formula & symmetry & system & method & remark & result \\
\hline
triclinic FeC₆H₂O₄N₂·2H₂O & P-1 & (110) surface plane, top layer O, then 2 H, from the bulk band edges & HSE06 & - & surface EA 4.6 eV \\
monoclinic La₂ScRhO₆ & P2₁/c & (001) surface plane, top layer half a layer of La₂O₂, then 2 O, from the bulk band edges & HSE06 & - & surface EA 0.3 eV \\
cubic Cu₂ZnO₄ & Fd-3m & (311) surface plane, top layer O (out of 3 O), then Cu, from the bulk band edges & r2SCAN & - & surface EA 6.6 eV \\
PbAt₂ & - & free-standing 2D crystal & rev-vdW-DF2 & - & EA 4.0 eV \\
WTe2 & - & sheet & HLE17 & - & EA 4.9 eV \\
tetragonal Cs₂GeCl₄Br₂ & I4/mmm & (100) surface plane, thickness t = 11.1 Å & AM05 & - & surface EA 4.8 eV \\
monoclinic BiCrO₄F & C2/m & (110) surface plane, top layer half a layer of O, then half a layer of O and Cr, from the bulk band edges & HSE06 & - & surface EA 5.7 eV \\
triclinic ScPSe₂S₂ & P-1 & (001) surface plane, top layer S, then Se, from the bulk band edges & r2SCAN+rVV10 & - & surface EA 4.8 eV \\
monoclinic Na₃YBr₆ & P2₁/c & (10-1) surface plane, top layer Br, then Br, from the bulk band edges & HSE06 & - & surface EA 2.5 eV \\
LaSiAs3 & Pna21 & (010) surface, ending in As over Si2As, from the bulk band edges & HSE06 & - & surface EA 5.1 eV \\
trigonal ordered Cs₀.₅Na₀.₅CdSb & P-3m1 & (11-20) surface plane, thickness t = 12.1 Å & r2SCAN & - & surface EA 2.9 eV \\
hexagonal Al₂(HPO₃)₃ & P6₃/m & (10-11) surface plane, top layer H, then O and AlPO, from the bulk band edges & r2SCAN & - & surface EA 0.7 eV \\
Ba4PbAt4 & C2/m & (001) surface, 10.6 Å film & N12-SX & - & surface EA 2.3 eV \\
tetragonal Mg₃₀CdZnO₃₂ & P4/mmm & (001) surface plane, top layer Mg₈O₇, then O, from the bulk band edges & r2SCAN & - & surface EA 0.4 eV \\
KCuCl2 & R-3m & (11-20) surface, 9.7 Å film & HISS & - & surface EA 1.6 eV \\
Tl2ZrF6 & P-3m1 & (10-10) surface, 5.3 Å film & AM05 & - & surface EA 1.8 eV \\
cubic ordered Hg₀.₁₂₅Cd₀.₈₇₅Te & F-43m & (110) surface plane, top layer HgCd₃Te₄, then Cd₄Te₄, from the bulk band edges & HSE06 & - & surface EA 4.4 eV \\
M-YTaO4 & C2/c & (11-1) surface, ending in O over Y, from the bulk band edges & HSE06 & - & surface EA 0.7 eV \\
monoclinic ScTaO₄ & P2/m & free-standing 2D crystal, 3L & HSE06+D3(BJ) & - & surface EA 4.0 eV \\
monoclinic NaPr₂OsO₆ & P2₁/c & (001) surface plane, top layer half a layer of Pr, then O, from the bulk band edges & HSE06 & 4f levels left out & surface EA 0.8 eV \\
AgTaO3 & P4/mbm & (201) surface, ending in half a plane of AgO over O, from the bulk band edges & r2SCAN & - & surface EA 4.0 eV \\
tetragonal AgAl₃As₂Se₂ & P-4m2 & (114) surface plane, top layer AgAl₃As₂Se₂, then AgAl₃As₂Se₂, from the bulk band edges & HSE06 & - & surface EA 3.7 eV \\
monoclinic C₄H₁₀N₂O₁₀Zn & C2/c & (001) surface plane, top layer 2 O, then O, N and Zn, from the bulk band edges & HSE06 & - & surface EA 3.5 eV \\
Cu2Ga2TeS3 & C2 & (11-1) surface, ending in CuGaTeS over Ga, from the bulk band edges & r2SCAN & - & surface EA 4.3 eV \\
tetragonal B₂AsP & I-42d & (110) surface plane, top layer B₂AsP, then B₂AsP, from the bulk band edges & HSE06 & - & surface EA 3.9 eV \\
trigonal ordered Mg₀.₁₂₅Zn₀.₈₇₅O & P3m1 & (10-10) surface plane, top layer Zn₂O₂, then Zn₂O₂ and MgZnO₂, from the bulk band edges & r2SCAN & - & surface EA 4.7 eV \\
monoclinic Sr₃BiAlO₆ & P2₁/c & (010) surface plane, top layer O, then SrBi, from the bulk band edges & HSE06 & - & surface EA 0.7 eV \\
orthorhombic Ba₂Au₂Sn & Immm & (010) surface plane, thickness t = 6.4 Å & BEEF-vdW & - & surface EA 3.0 eV \\
Cu2InAlSe3S & P1 & (010) surface, ending in Cu over Se, from the bulk band edges & r2SCAN & - & surface EA 4.4 eV \\
orthorhombic K₂PdS₂ & Immm & (100) surface plane, thickness t = 7.2 Å & HSE06 & - & surface EA 2.0 eV \\
Ba2BiSbO6 & C2/m & (010) surface, 12.0 Å film & r2SCAN+D4 & - & surface EA 3.0 eV \\
orthorhombic Pb₃SeTe₂ & Pmmn & (100) surface plane, thickness t = 6.7 Å & r2SCAN & - & surface EA 4.5 eV \\